Simulation summary

PbTi3 in Cmcm was studied in SevenNet-0 (machine-learned potential) (remark: doubtful), where its cell volume V equals 300.2 Å³, its number of atoms in the cell equals 16 and its volume per atom equals 18.76 Å³. Sn2Cu3Ag3 in Pmm2 was studied in GGA-PBE, where its cell volume V (Z = 1) equals 137.2 Å³. Within GGA-PBE, BiInAuPdLa in P4/nmm is found to have a cell volume V (10 atoms) of 250.3 Å³. Within PET-OMat-S (machine-learned potential), Al2GaN3 in C222 is found to have a cell volume V of 264.3 Å³ and a number of formula units Z of 4. Within r2SCAN+U, Mo3O4(PO4)3 in P-1 is found to have a cell volume V of 600.6 Å³, a number of formula units Z of 2 and a volume per atom of 13.65 Å³. Within GGA-PBE, AlZn2Na2As3 in P6_3mc is found to have a cell volume V of 356.3 Å³, a number of atoms in the cell of 16 and a volume per atom of 22.27 Å³. Pd2CoFe3 in P3m1 was studied in PET-OMat-S (machine-learned potential), where its cell volume V (Z = 1) equals 78.05 Å³. Within r²SCAN, Rb2AlO4B in P-6 is found to have a cell volume V of 440.4 Å³ and a number of atoms in the cell of 24. MnCuMg14O16 in P4/mmm was studied in MACE-MPA-0 (machine-learned potential), where its cell volume V (32 atoms) equals 313.0 Å³. ZnNiGd in P-62m was studied in r²SCAN, where its cell volume V equals 160.8 Å³, its number of atoms in the cell equals 9 and its volume per atom equals 17.87 Å³. Al4CuNi2 in C2/m was studied in HSEsol, where its cell volume V (Z = 2) equals 186.8 Å³. Within r²SCAN, LaAsTe in Pnma is found to have a cell volume V (Z = 4) of 346.9 Å³.